Computed values

Calculations on La7Ni5In6Ge3 (P-6) with r²SCAN yield a mean atoms-in-molecules (AIM) basin volume for La of 23.3 Å³, a mean atoms-in-molecules (AIM) basin volume for Ni of 18.5 Å³, a mean atoms-in-molecules (AIM) basin volume for In of 26.6 Å³ and a mean atoms-in-molecules (AIM) basin volume for Ge of 24.2 Å³.
With r2SCAN+rVV10, we obtain for AsPSb₂ (R3m) a formation energy per atom of 0.1 eV atom⁻¹.
Calculations on Al₂CuIr (Cmme) with r²SCAN yield a r2SCAN logarithmically averaged phonon energy ħω_log of 19.7 meV and a λ⟨ω²⟩ (r2SCAN) of 140 meV².
With r²SCAN, we obtain for the (100) face of Ta₈W (I4/mmm) (film 4.9 angstroms in thickness) a surface energy γ of 2.7 J/m^2.
Calculations on BaF₄Pd (I4/mcm) with r²SCAN yield an electron band mass of 2.20 mₑ.
Calculations on Ba3MnSn2O9 (P-3m1) (at 600 K) with r2SCAN+U yield a frequency at which the normalised accumulated lattice thermal conductivity reaches 50% of 64 cm-1 and a frequency at which the normalised accumulated lattice thermal conductivity reaches 90% of 216 cm-1.
Calculations on D022 VNi3 (I4/mmm) with optB86b-vdW yield a spin magnetic moment μS on the vanadium atom of 0.00 Bohr magnetons and a spin magnetic moment μS on the nickel atom of 0.00 Bohr magnetons.
With HSE, we obtain for Br₂Fr (I4/mmm) a computed VBM–CBM gap of 2.6 eV.
Calculations on Ba₂O₄Zr (Pbam) with r²SCAN yield a shortest Zr–O distance of 2.07 angstrom and a shortest Ba–O distance of 2.63 angstrom.
With HSEsol, we obtain for BaV6O11 (P63/mmc) a spin magnetic moment μS on the vanadium atom of 1.49 Bohr magnetons.
With r2SCAN with the coupling to phonons, we obtain for AgAl₃Y₂ (R-3m) (spin-orbit: if heavy) a Sommerfeld constant from r2SCAN with any spin-orbit coupling correction included of 10.78 mJ/(mol K²).
With HSE, we obtain for C₁₄H₉IN₄O₂ (P2₁) a computed Eg (direct) of 2.66 eV, a computed band-gap energy (incl. SOC) of 2.60 eV and a computed minimum direct band gap with spin-orbit coupling of 2.62 eV.
With r²SCAN, we obtain for GaGeHSr (P3m1) a hull distance of 0.0 meV/atom, an E_coh of 3.30 eV atom⁻¹ and a density of 5.00 g/cm3.
Calculations on a neutral Cr vacancy (next to 4 Cr and 4 V) in VCr3 (Cmcm) (32-atom cell) with r²SCAN yield a density of states within about 0.4 eV of the Fermi energy of 0.702 states/eV per atom.
Calculations on Ca2YCuOs4O14 (C2) with r2SCAN+U yield an atomic volume of 12 Å³ per atom.
With r²SCAN, we obtain for Al₃AuLa₃ (C2/m) a real part of the dielectric function at 633 nm of -0.89 and an Im(ε) at 633 nm of 21.
Calculations on LaPPt₃ (I4mm) with r²SCAN yield a spectral reflectance R(λ) at 450 nm of 48 %, a spectral reflectance R(λ) at 550 nm of 37 %, a spectral reflectance R(λ) at 633 nm of 49 % and a spectral reflectance R(λ) at 650 nm of 52 %.
With EAM (force field), we obtain for TaW2Ti4Cu2 (C2/m) (remark: doubtful: it relaxed to a cell whose proportions differ from the given one's by over 8%) a G_VRH of 51.23 GPa, an isotropic Young's modulus in the Voigt–Reuss–Hill (VRH) scheme of 137.4 GPa, a Voigt-Reuss-Hill Poisson ratio ν_VRH of 0.342, a polycrystalline longitudinal sound velocity of 4.665 km s⁻¹, a polycrystalline shear wave velocity of 2.289 km s⁻¹ and a θD from elastic constants of 301.4 K.
Calculations on positive charge carriers (holes) in CuSrTe₃Y (Cmcm) with r2SCAN + SOC (remark: The undoped crystal's own electrons and holes change the coefficient by 10 μV/K or more up to 10¹⁹ per cm³ at 900 K, and the second set's often at heavier doping and lower temperature too. Those values hang on the gap, and on giving electrons and holes the same relaxation time. r2SCAN usually makes a gap too narrow. HSE06 gives these bands a gap of 0.97 eV) yield a thermoelectric power at 600 K and a carrier density of 1e+18 cm⁻³ of 514 uV/K, a thermoelectric power at 600 K and a carrier density of 1e+19 cm⁻³ of 326 uV/K, a thermoelectric power at 600 K and a carrier density of 1e+20 cm⁻³ of 164 uV/K and a thermoelectric power at 600 K and a carrier density of 1e+21 cm⁻³ of 48 uV/K.
With r²SCAN, we obtain for Cs₃F₃H₁₂N₄ (I-43d) (remark: without LO-TO splitting) a highest phonon wavenumber at q = 0 (without LO–TO splitting) of 3436 cm-1.
With r2SCAN+rVV10 with HSE06 band edges, we obtain for a Zr₃Al₃C₅(0001)/K₂Te(111) stack (remark: this method failed a lab check: a barrier's change between two metals on one substrate) an n-type barrier height of -0.0917 eV and a p-type barrier height of 2.87 eV.
With GGA-PBEsol, we obtain for pyrite-type ruthenia a density of states within about 0.4 eV of the Fermi energy of 0.532 states/eV per atom.
Calculations on tetragonal silver gallium disulfide (+3.6% equibiaxial strain in (100)) with GGA-PBEsol yield an orientationally averaged effective hole mass (harmonic average) of 0.355 mₑ, a median photon energy hν for optical transitions of 4.969 eV, an energy difference ΔE with respect to the unstrained lattice of 10.53 meV/atom and an average in-plane stress (tensile positive) of 2.283 GPa.
Calculations on the (001) surface of InIrO4 (P21/c) (ending in O over O and InIr) with r²SCAN yield an atom-projected moment m of the Ir atoms closest to the surface of 0.54 Bohr magnetons.